First-principles data

Sr3Au4In2 (space group C2/m) was studied in DFT-r2SCAN, where its elastic constant C11 equals 61.3 GPa, its elastic constant C12 equals 59.4 GPa, its elastic constant C13 equals 38.2 GPa, its elastic constant C22 equals 82.4 GPa, its elastic constant C23 equals 45.3 GPa and its elastic constant C33 equals 68.5 GPa.